First-principles data

- rhombohedral HfZr2NbN4 [#160], (11-20) face, thickness t = 7.9 Å: DFT (PBEsol) E_vac − EF 3.31 eV
- Rh2Pd3, (0001) film, about 11 Å thick ({111} on the underlying cubic axes): MS1 E_vac − EF 5.17 eV
- monoclinic ZnRuO4 [#13], (010) face: DFT (r2SCAN) E_vac − EF 6.47 eV
- Mg3HfRh4 [P4/mmm], (101) surface, ending in half a plane of Rh over 2 Mg: DFT (r2SCAN) E_vac − EF 4.12 eV
- L21 Rh2CuSn, (100) face, terminated by a half layer of Rh over CuSn: DFT (r2SCAN) E_vac − EF 4.08 eV
- monoclinic Hf2ZrN [#15], (11-1) face: DFT (r2SCAN) E_vac − EF 3.80 eV
- tetragonal PtSe [#131], (100) face, terminated by a half layer of PtSe2 over Pt: DFT (r2SCAN) E_vac − EF 5.50 eV
- ZrTe3 [Cmcm], (021) surface: r2SCAN+D4 E_vac − EF 5.25 eV
- Sc5SnTe5 [C2/m], (100) surface, 12.2 Å film: hybrid DFT (HSE06) E_vac − EF 3.76 eV
- orthorhombic CoNi2B [#63], (110) face, thickness t = 10.3 Å: DFT (PBEsol) E_vac − EF 4.88 eV
- Pr2Sn3Bi [Amm2], (100) surface: DFT (r2SCAN) E_vac − EF 3.47 eV
- cubic Ir3Ge7 [#229], (110) face, terminated by IrGe over Ge: DFT (r2SCAN) E_vac − EF 4.74 eV
- monoclinic Zr5NbC5 [#12], (010) face, terminated by Zr5NbC5 over Zr5NbC5: DFT (r2SCAN) E_vac − EF 3.30 eV
- InSb2Te4, two-dimensional crystal, bilayer, 180° twist, Te above subsurface Te: optPBE-vdW E_vac − EF 4.92 eV
- tetragonal ZrTa3C4 [#139], (100) face: DFT (r2SCAN) E_vac − EF 3.32 eV
- hexagonal YRhIn [#189], (0001) face, terminated by Y3Rh over Rh2In3: DFT (r2SCAN) E_vac − EF 3.22 eV
- orthorhombic TaIrSi [#62], (001) face, thickness t = 10.9 Å: HSE12s E_vac − EF 4.57 eV
- triclinic Pd2Cu13 [#2], (-211) face: DFT (r2SCAN) E_vac − EF 4.83 eV
- Ni3InSn2 [P6/mmm], (20-21) surface, no spin: DFT (r2SCAN) E_vac − EF 4.55 eV
- BaNiSn2Ge [I4mm], (001) surface, ending in half a plane of Ba over Ni: DFT (r2SCAN) E_vac − EF 1.55 eV
- MAX-phase Ti2GeC, (0001) face, terminated by Ge over Ti: DFT (r2SCAN) E_vac − EF 5.54 eV
- tetragonal Nb3Ag2 [#139], (110) face, thickness t = 7.1 Å: DFT (PBEsol) E_vac − EF 4.55 eV
- trigonal CoPt2Ni3 [#164], (10-10) face, thickness t = 9.1 Å: DFT (PBEsol) E_vac − EF 5.16 eV
- TiTaZnC [R3m], (11-20) surface, 7.7 Å film: DFT (r2SCAN) E_vac − EF 3.23 eV